Calculated properties

CaZnOS in Pca2$_1$ was studied in DFT-r2SCAN, where its mean atoms-in-molecules (AIM) charge on Ca equals 1.54 e, its mean atoms-in-molecules (AIM) charge on Zn equals 1.20 e, its mean atoms-in-molecules (AIM) charge on O equals -1.32 e and its mean atoms-in-molecules (AIM) charge on S equals -1.41 e.
Within DFT-r2SCAN, Zr$_6$ZnS$_2$ in Pnnm is found to have a mean atoms-in-molecules (AIM) charge on Zr of 0.83 e, a mean atoms-in-molecules (AIM) charge on Zn of -1.68 e and a mean atoms-in-molecules (AIM) charge on S of -1.66 e.
Y$_4$Pd$_2$Ga$_5$ in P2/m was studied in DFT-r2SCAN, where its mean atoms-in-molecules (AIM) charge on Y equals 1.62 e, its mean atoms-in-molecules (AIM) charge on Pd equals -1.32 e and its mean atoms-in-molecules (AIM) charge on Ga equals -0.77 e.
La$_3$Ga$_5$ in Cmcm was studied in DFT-r2SCAN, where its mean atoms-in-molecules (AIM) charge on La equals 1.37 e and its mean atoms-in-molecules (AIM) charge on Ga equals -0.82 e.
Within DFT-r2SCAN, Ta6WFe in I4/mmm is found to have a mean atoms-in-molecules (AIM) charge on Ta of 0.25 e, a mean atoms-in-molecules (AIM) charge on W of -0.94 e and a mean atoms-in-molecules (AIM) charge on Fe of -0.58 e.
Within r2SCAN+U, Li3CoO3 in P-1 is found to have a mean atoms-in-molecules (AIM) charge on Li of 0.89 e, a mean atoms-in-molecules (AIM) charge on Co of 1.54 e and a mean atoms-in-molecules (AIM) charge on O of -1.40 e.
Within DFT-r2SCAN, ZrCuP in I4/mmm is found to have a mean atoms-in-molecules (AIM) charge on Zr of 1.54 e, a mean atoms-in-molecules (AIM) charge on Cu of -0.01 e and a mean atoms-in-molecules (AIM) charge on P of -1.54 e.
Sc$_4$Co$_2$Ru in R$\bar{3}$m was studied in DFT-r2SCAN, where its mean atoms-in-molecules (AIM) charge on Sc equals 1.36 e, its mean atoms-in-molecules (AIM) charge on Co equals -1.84 e and its mean atoms-in-molecules (AIM) charge on Ru equals -1.76 e.
Rb3LaAc2S6 in C2/m was studied in r2SCAN+rVV10, where its mean atoms-in-molecules (AIM) charge on Rb equals 0.80 e, its mean atoms-in-molecules (AIM) charge on La equals 1.94 e, its mean atoms-in-molecules (AIM) charge on Ac equals 2.06 e and its mean atoms-in-molecules (AIM) charge on S equals -1.41 e.
Within DFT-r2SCAN, VRuIrAl in F$\bar{4}$3m is found to have a mean atoms-in-molecules (AIM) charge on V of 1.27 e, a mean atoms-in-molecules (AIM) charge on Ru of -1.18 e, a mean atoms-in-molecules (AIM) charge on Ir of -2.22 e and a mean atoms-in-molecules (AIM) charge on Al of 2.13 e.
Co$_3$Ni in Pmm2 was studied in DFT-r2SCAN, where its mean atoms-in-molecules (AIM) charge on Co equals 0.06 e and its mean atoms-in-molecules (AIM) charge on Ni equals -0.17 e.
Within DFT-r2SCAN, Sr$_3$Ni$_2$ in Cmmm is found to have a mean atoms-in-molecules (AIM) charge on Sr of 0.87 e and a mean atoms-in-molecules (AIM) charge on Ni of -1.22 e.
Within r2SCAN+rVV10, C$_{10}$H$_8$Cl$_2$N$_2$O$_2$ in Cc is found to have a mean atoms-in-molecules (AIM) charge on C of 0.40 e, a mean atoms-in-molecules (AIM) charge on H of 0.21 e, a mean atoms-in-molecules (AIM) charge on O of -1.24 e, a mean atoms-in-molecules (AIM) charge on N of -1.32 e and a mean atoms-in-molecules (AIM) charge on Cl of -0.26 e.
CaAu$_{11}$Al in C2/m was studied in DFT-r2SCAN, where its mean atoms-in-molecules (AIM) charge on Ca equals 1.54 e, its mean atoms-in-molecules (AIM) charge on Au equals -0.32 e and its mean atoms-in-molecules (AIM) charge on Al equals 2.00 e.
Pd$_4$Pt$_3$In in C2/m was studied in DFT-r2SCAN, where its mean atoms-in-molecules (AIM) charge on Pd equals -0.03 e, its mean atoms-in-molecules (AIM) charge on Pt equals -0.28 e and its mean atoms-in-molecules (AIM) charge on In equals 0.95 e.
Within r2SCAN+U, ScIn$_2$VO$_6$ in R3 is found to have a mean atoms-in-molecules (AIM) charge on Sc of 2.11 e, a mean atoms-in-molecules (AIM) charge on In of 1.94 e, a mean atoms-in-molecules (AIM) charge on V of 1.97 e and a mean atoms-in-molecules (AIM) charge on O of -1.33 e.
HfPd$_3$Pt$_4$ in Immm was studied in DFT-r2SCAN, where its mean atoms-in-molecules (AIM) charge on Hf equals 1.94 e, its mean atoms-in-molecules (AIM) charge on Pd equals -0.23 e and its mean atoms-in-molecules (AIM) charge on Pt equals -0.31 e.
RbPoO$_2$(OH) in P$\bar{1}$ was studied in DFT-r2SCAN, where its mean atoms-in-molecules (AIM) charge on Rb equals 0.87 e, its mean atoms-in-molecules (AIM) charge on Po equals 2.29 e, its mean atoms-in-molecules (AIM) charge on O equals -1.25 e and its mean atoms-in-molecules (AIM) charge on H equals 0.58 e.
PaCl$_4$F in I4/m was studied in r2SCAN+rVV10, where its mean atoms-in-molecules (AIM) charge on Pa equals 2.80 e, its mean atoms-in-molecules (AIM) charge on Cl equals -0.52 e and its mean atoms-in-molecules (AIM) charge on F equals -0.73 e.
Within DFT-r2SCAN, Mg$_4$As$_3$ in I$\bar{4}$3d is found to have a mean atoms-in-molecules (AIM) charge on Mg of 1.62 e and a mean atoms-in-molecules (AIM) charge on As of -2.17 e.
Within DFT-r2SCAN, RbCuUS4 in P-1 is found to have a mean atoms-in-molecules (AIM) charge on Rb of 0.84 e, a mean atoms-in-molecules (AIM) charge on Cu of 0.53 e, a mean atoms-in-molecules (AIM) charge on U of 2.15 e and a mean atoms-in-molecules (AIM) charge on S of -0.88 e.
Within r2SCAN+rVV10, C$_5$H$_5$BF$_3$NO in P$\bar{1}$ is found to have a mean atoms-in-molecules (AIM) charge on C of 0.34 e, a mean atoms-in-molecules (AIM) charge on H of 0.21 e, a mean atoms-in-molecules (AIM) charge on B of 2.50 e, a mean atoms-in-molecules (AIM) charge on O of -1.32 e, a mean atoms-in-molecules (AIM) charge on N of -1.33 e and a mean atoms-in-molecules (AIM) charge on F of -0.86 e.
Within r2SCAN+rVV10, Ca$_4$Bi$_2$S in I4$_1$/acd is found to have a mean atoms-in-molecules (AIM) charge on Ca of 1.42 e, a mean atoms-in-molecules (AIM) charge on Bi of -2.04 e and a mean atoms-in-molecules (AIM) charge on S of -1.60 e.
Ca$_2$Pt$_7$ in R$\bar{3}$m was studied in DFT-r2SCAN, where its mean atoms-in-molecules (AIM) charge on Ca equals 1.47 e and its mean atoms-in-molecules (AIM) charge on Pt equals -0.42 e.